We ran r2SCAN on a neutral phosphorus-site vacancy (V_P) in Fe3P in #82 (P-rich) and found that its unrelaxed formation energy is 2.64 eV and its change of net moment is 2.4 μB.
When a neutral tellurium-site vacancy (V_Te) in AsTe in #225 (Te-rich) is calculated with r²SCAN+rVV10, the unrelaxed formation energy is 1.56 eV.
When a neutral lithium-site vacancy (V_Li) in LiBC in #194 (Li-rich) is calculated with r2SCAN, the unrelaxed formation energy is 2.13 eV.
We ran r2SCAN on a neutral titanium-site vacancy (V_Ti) in Ti2GeSi3 in #59 (Wyckoff 2a, (x, y, z) = (0.25, 0.25, 0.14), Ti-rich chemical potentials) and found that its unrelaxed formation energy is 3.14 eV and its change of net moment is 0.0 μB.
When a neutral iron-site vacancy (V_Fe) in Co7Fe in #69 (Fe-rich) is calculated with r2SCAN, the unrelaxed formation energy is 2.04 eV and the change of net moment is -2.2 μB.
We ran r²SCAN+rVV10 on a neutral silver-site vacancy (V_Ag) in TaAgRb2S4 in #70 (Ag-rich) and found that its unrelaxed formation energy is 1.73 eV.
When a neutral Cs vacancy in Cs4SnO4 in P21/c (site 4e at 0.42 0.18 0.79, Cs-rich) is calculated with r²SCAN+rVV10, the unrelaxed formation energy is 4.12 eV and the change of net moment is 1 μB.
We ran r2SCAN on a neutral boron-site vacancy (V_B) in CrB4 in #71 (B-rich) and found that its unrelaxed formation energy is 3.18 eV and its change of net moment is 0.0 μB.
We ran r²SCAN+rVV10 on a neutral Bi vacancy in Ba2Zn2Bi2O in P63/mmc (Bi-rich) and found that its unrelaxed formation energy is 2.84 eV.
When a neutral Ta vacancy in Ta4Ni3S16 in C2/m (site 4i at 0.28 0 0.41, Ta-rich) is calculated with r²SCAN+rVV10 (remark: Another defect let the crystal relax to a form that is 6 meV per atom lower, so the crystal may be unstable, though in a metal so small a gain may come from the sampling of k-points), the unrelaxed formation energy is 7.20 eV and the change of net moment is 0.0 μB.
We ran r2SCAN on a neutral aluminum-site vacancy (V_Al) in L12 Al3Ti in #221 (Al-rich) and found that its unrelaxed formation energy is 1.23 eV and its change of net moment is 0.0 μB.
When a neutral vanadium-site vacancy (v_V) in V2CAs in #194 (V-rich) is calculated with r2SCAN, the unrelaxed formation energy is 3.28 eV and the change of net moment is 0.0 μB.
When a neutral copper-site vacancy (V_Cu) in CuTi2 in #139 (Cu-rich) is calculated with r2SCAN, the unrelaxed formation energy is 1.50 eV and the change of net moment is 0.0 μB.
We ran r²SCAN+rVV10 on a neutral nitrogen-site vacancy (V_N) in beta-ZrNCl (N-rich) and found that its unrelaxed formation energy is 4.03 eV.
We ran r2SCAN on a neutral bismuth-site vacancy (V_Bi) in SrBiC2O6 in #15 (Bi-rich) (remark: Another defect let the crystal relax to a form that is 5 meV per atom lower, so the crystal may be unstable, though in a metal so small a gain may come from the sampling of k-points) and found that its unrelaxed formation energy is 3.27 eV.
When a neutral carbon-site vacancy (V_C) in Ni4Y3B4C3 in #139 (Wyckoff 4e, x = 0, y = 0, z = 0.2, carbon-rich growth conditions) is calculated with r2SCAN, the unrelaxed formation energy is 1.28 eV and the change of net moment is 0.0 μB.
We ran r2SCAN on a neutral scandium-site vacancy (v_Sc) in zircon-type VScO4 (Sc-rich) and found that its unrelaxed formation energy is 16.54 eV and its change of net moment is 1 μB.
When a neutral sulfur-site vacancy (V_S) in wurtzite-stannite HgCu2GeS4 (Wyckoff 2a, (x, y, z) = (0, 0.34, 0.09), S-rich chemical potentials) is calculated with r2SCAN, the unrelaxed formation energy is 2.88 eV and the change of net moment is 0.0 μB.
We ran r2SCAN on a neutral Al vacancy in AlTi4N3 in P63/mmc (Al-rich) and found that its unrelaxed formation energy is 3.49 eV and its change of net moment is 0.0 μB.
We ran r2SCAN on a neutral boron-site vacancy (V_B) in Ni2YB2C in #139 (B-rich) and found that its unrelaxed formation energy is 2.32 eV and its change of net moment is 0.0 μB.
We ran r2SCAN on a neutral thallium-site vacancy (V_Tl) in TlLi2 in #63 (Tl-rich) and found that its unrelaxed formation energy is 1.46 eV.
When a neutral vanadium-site vacancy (v_V) in V3As2 in #83 (Wyckoff 2e, x = 0, y = 0.5, z = 0, vanadium-rich growth conditions) is calculated with r2SCAN, the unrelaxed formation energy is 1.18 eV and the change of net moment is -2.6 μB.
When a neutral N vacancy in LiEu4B3N6 in Im-3m (N-rich) is calculated with r2SCAN, the unrelaxed formation energy is 3.78 eV and the change of net moment is 1 μB.
We ran r2SCAN on a neutral indium-site vacancy (V_In) in Ti4InN3 in #194 (In-rich) and found that its unrelaxed formation energy is 2.22 eV and its change of net moment is 0.0 μB.